Within r2SCAN, monoclinic lithium chromium titanium selenide Li2CrTiSe4 (No. 10) is found to have a cell volume V of 151.5 Å³ and a number of formula units Z of 1. hexagonal strontium titanium oxide (No. 194) was studied in rigid-ion Morse (force field), where its cell volume V (Z = 6) equals 377.3 Å³ and its volume per atom equals 12.58 Å³. trigonal gold tin indium antimonide Au2SnInSb (No. 156) was studied in HSE06 (remark: doubtful: it relaxed to a cell whose proportions differ from the given one's by over 8%), where its cell volume V equals 122.5 Å³ and its number of atoms in the cell equals 5. cubic intermetallic GdNiAg12 (No. 226) was studied in PBE+U, where its cell volume V (112 atoms) equals 2166 Å³. rhombohedral CdGa4Sb4Te (No. 160) was studied in r2SCAN, where its cell volume V (hexagonal axes) equals 900.0 Å³ and its number of formula units Z equals 3. Within HSE06, trigonal aluminum indium nitride Al9In3N2 (No. 164) is found to have a cell volume V of 244.7 Å³, a number of formula units Z of 1 and a volume per atom of 17.48 Å³. Within r2SCAN, orthorhombic intermetallic ScCo6Al5 (No. 65) is found to have a cell volume V (Z = 2) of 288.0 Å³ and a volume per atom of 12.00 Å³. Within PBEsol, NbSi2 (Cmcm) is found to have a cell volume V (Z = 4) of 177.1 Å³ and a volume per atom of 14.76 Å³. Within PBEsol, monoclinic niobium diarsenide (No. 12) is found to have a cell volume V of 212.3 Å³, a number of formula units Z of 4 and a volume per atom of 17.70 Å³. B1 lithium hydride was studied in PBEsol, where its cell volume V (8 atoms) equals 62.71 Å³. Within HSE06+D3(BJ), rhombohedral BiScSb2S6 (No. 160) is found to have a cell volume V (hexagonal axes) of 683.1 Å³ and a number of atoms in the cell of 30. orthorhombic intermetallic TiZr3Ni4 (No. 47) was studied in r2SCAN, where its cell volume V equals 124.9 Å³ and its number of formula units Z equals 1.